First-principles data

KPu2Br6 [P-31m]; r2SCAN+rVV10; saturation magnetic polarisation J_s 0.38 T
ZnMnO3 [R-3]; r2SCAN+U; saturation magnetic polarisation J_s 0.72 T
Tl2PaWO6 [Fm-3m]; r²SCAN; saturation magnetic polarisation J_s 0.079 T; P(E_F) 100 %
Li4TaO5 [I4/m]; r²SCAN; saturation magnetic polarisation J_s 0.13 T; P(E_F) -100 %
Rb3AgZn2F9 [P-3m1]; r²SCAN; saturation magnetic polarisation J_s 0.053 T; P(E_F) -100 %
CeTiSbO6 [P312]; r2SCAN+U; saturation magnetic polarisation J_s 0.096 T
MnGa2AsO8 [Cmmm]; r2SCAN+U; saturation magnetic polarisation J_s 0.24 T; P(E_F) 57 %
FeNi4Pt3 [C2/m]; r²SCAN; saturation magnetic polarisation J_s 0.82 T; P(E_F) -58 %
Tl2CuI2Cl2 [I4/mmm]; r2SCAN+rVV10; saturation magnetic polarisation J_s 0.056 T; P(E_F) -51 %
La2MgNbO6 [P21/c]; r²SCAN; saturation magnetic polarisation J_s 0.091 T
ZrVS4 [C2/m]; r2SCAN+rVV10; saturation magnetic polarisation J_s 0.096 T; P(E_F) 99 %
CoIr7 [Fm-3m]; r²SCAN; saturation magnetic polarisation J_s 0.35 T; P(E_F) -11 %
MnPdCu4 [C2/m]; r²SCAN; saturation magnetic polarisation J_s 0.69 T; P(E_F) -17 %
Gd2FeCoSi2 [P-4m2]; r²SCAN; saturation magnetic polarisation J_s 1.54 T; P(E_F) 22 %
FeNi6Zn2 [P-62m]; r²SCAN; saturation magnetic polarisation J_s 0.63 T; P(E_F) -40 %
Pu2MnH6 [Fm-3m]; r²SCAN; saturation magnetic polarisation J_s 1.42 T; P(E_F) 100 %